| compound | symmetry | theory | result |
|---|---|---|---|
| HgPSeS2 | C2/m | optB88-vdW | unit cell volume (Z = 4) 488.3 Å³ |
| BaPtIn3 | I4mm | r2SCAN+D3(BJ) | conventional cell volume (10 atoms) 265.5 Å³ |
| NdTlS2 | #166 | PET-OMat-S (machine-learned potential) | unit cell volume (hexagonal axes, 12 atoms) 341.3 Å³ |
| AuAlS2 | R-3m | PET-OMat-S+D3(BJ) (machine-learned potential) | cell volume V (hexagonal axes, 12 atoms) 228.4 Å³ |
| Ta2V3 | #69 | HSE | volume of the conventional unit cell 303.6 Å³; number of atoms in the cell 20; volume per atom 15.18 Å³ |
| calcium dihydrogen phosphate (CaH4P2O8) | #2 | r2SCAN+rVV10 | unit cell volume (Z = 2) 292.8 Å³ |
| CaInAuAl | #36 | r²SCAN | cell volume 346.8 Å³; number of atoms in the cell 16; volume per atom 21.67 Å³ |
| LaSeO3Cl | #11 | r2SCAN+D3(BJ)-ATM | volume of the conventional unit cell (12 atoms) 279.8 Å³ |
| Tb4P3 | R-3m | r2SCAN+D4 | unit cell volume (hexagonal axes, Z = 3) 528.4 Å³ |
| Sr2SnC3 | #11 | r2SCAN+rVV10 | volume of the unit cell 1092 Å³; number of formula units Z 8; volume per atom 22.74 Å³ |
| Fe2PtPd | #139 | EAM (force field) | cell volume 416.2 Å³; number of atoms in the cell 32; volume per atom 13.01 Å³ |
| K7NbAs4 | Pmn21 | r2SCAN+rVV10 | conventional cell volume 759.8 Å³; number of atoms in the cell 24 |